Simulation summary

Pd5GaAs (P4/mmm) by r2SCAN => formation energy per atom -0.50 eV per atom
sodium gallium selenide NaGaSe<sub>2</sub> (C2/c, no. 15), no spin by r2SCAN => formation energy per atom -1.01 eV per atom
platinum vanadium sulfide PtVS<sub>2</sub> (R-3m, no. 166) by r2SCAN => formation energy per atom -0.76 eV per atom
yttrium gold silicide YAu<sub>2</sub>Si<sub>2</sub> (I4/mmm, no. 139) by r2SCAN => formation energy per atom -0.59 eV per atom